- Ni3RhSc4 in Pmmm, orthorhombic: r2SCAN bulk modulus B0 124 GPa
- Hf4PtAl in I422: r2SCAN bulk modulus B0 138 GPa
- Al2FeHf2Ir2Ni in P-4m2, tetragonal: PET-OMat-S (machine-learned potential) bulk modulus B0 189 GPa
- Al4Dy3 in Immm, orthorhombic: r2SCAN bulk modulus B0 71 GPa
- ScSnTi in P4/nmm, tetragonal: r2SCAN bulk modulus B0 87 GPa
- Ni5In2Bi in I4/mmm: PBEsol bulk modulus B0 142 GPa
- PtRu3 in Pmma, orthorhombic: r2SCAN bulk modulus B0 319 GPa
- Mg2ZrRh3 in P-3m1: r2SCAN bulk modulus B0 148 GPa